First-principles data

Crystal	Symmetry	Method	Result
InAl2P2Bi	I-4m2, No. 119	PET-OMat-S (machine-learned potential)	cell volume 317.1 Å³; number of atoms in the cell 12; volume per atom 26.42 Å³
Cu2SnSSe2	Cmc21	HSE06 hybrid DFT	volume of the unit cell (Z = 4) 540.1 Å³
Tl5Ho3	Cmcm, No. 63	r2SCAN meta-GGA	volume of the conventional unit cell 836.2 Å³; number of atoms in the cell 32; volume per atom 26.13 Å³
Pt8Cr2Nb	Immm, No. 71	r2SCAN meta-GGA	unit-cell volume (22 atoms) 348.7 Å³
Ca4As2Te	Fd-3m	r²SCAN+rVV10	volume of the unit cell 1945 Å³; number of formula units Z 8
Cs3AuBr2	Immm	HSE06 hybrid DFT	unit cell volume 604.2 Å³; number of formula units Z 2
Pb2BiNaO6	C2/m, No. 12	MACE-MPA-0 (machine-learned potential)	cell volume V (Z = 2) 344.6 Å³; volume per atom 17.23 Å³
Cu6PS5Br	R3c	r2SCAN meta-GGA	volume of the conventional unit cell (hexagonal axes) 1347 Å³; number of formula units Z 6; volume per atom 17.27 Å³
KHgHF6	P-1, No. 2	r2SCAN meta-GGA	unit cell volume 129.2 Å³; number of atoms in the cell 9
CuSrP	P63/mmc, No. 194	DFT (PBEsol)	unit cell volume (6 atoms) 120.4 Å³; volume per atom 20.06 Å³
ErLa2Mn8C6	Fmmm	DFT (PBE)	unit cell volume (Z = 4) 786.1 Å³
LuSmO3	P21/m, No. 11	DFT (PBE)	volume of the conventional unit cell 140.2 Å³; number of atoms in the cell 10
Al2InB2As5	R3m, No. 160	r2SCAN meta-GGA	volume of the unit cell (hexagonal axes) 607.3 Å³; number of formula units Z 3
Li8ThO6	R-3	r2SCAN meta-GGA	volume of the conventional unit cell (hexagonal axes) 457.2 Å³; number of atoms in the cell 45
InYSiGeO7	P1, No. 1	DFT (PBE)	cell volume V 147.0 Å³; number of formula units Z 1
GaTi2N	R-3m, No. 166	rev-vdW-DF2	conventional cell volume (hexagonal axes) 156.2 Å³; number of atoms in the cell 12; volume per atom 13.02 Å³